First-principles data

Ta2VB6 in P6/mmm; DFT-r2SCAN; Fermi-level density of states g(E$_{F}$) in the presence of SOC 0.29 per eV per atom; cohesive energy E$_{c}$ including the spin-orbit interaction 7.02 eV atom⁻¹
Ag$_{2}$Au$_{2}$Zn$_{7}$ in C2/m; DFT-r2SCAN; volume per atom 15.2 A^3/atom